crystal, method, remark, result
ZrSe₂/ZrS₂ vdW heterojunction, r²SCAN+rVV10, -, binding energy 13.67 meV/Å²; spacing 3.329 Å; interface dipole -0.016 eV
PdSe₂/PtSe₂ vdW heterojunction, r²SCAN+rVV10, -, binding energy 15.60 meV/Å²; spacing 3.262 Å; interface dipole -0.035 eV
HfSe2 on PtTe2, r²SCAN+rVV10, "unreliable, as it has next to no gap", binding energy 14.5 meV/Å²; spacing 3.58 Å; interface dipole 0.148 eV
CaI₂/Mo₀.₅W₀.₅Te₂ vdW heterojunction, r²SCAN+rVV10, -, binding energy 11.2 meV/Å²; spacing 3.88 Å; interface dipole -0.0791 eV
PtTeSe/MoSTe vdW heterojunction, r²SCAN+rVV10, "unreliable, as it has next to no gap", binding energy 16.7 meV/Å²; spacing 3.62 Å
ZrS3 on MgAl2Se4, r²SCAN+rVV10, -, binding energy 13.9 meV/Å²; spacing 3.56 Å; interface dipole 0.0959 eV
Mo₀.₅W₀.₅Te₂/PtTe₂ vdW heterojunction, r²SCAN+rVV10, -, binding energy 15.67 meV/Å²; spacing 3.829 Å; interface dipole -0.103 eV
HfSe2 on PtTeSe, r²SCAN+rVV10, -, binding energy 14.33 meV/Å²; spacing 3.382 Å; interface dipole -0.025 eV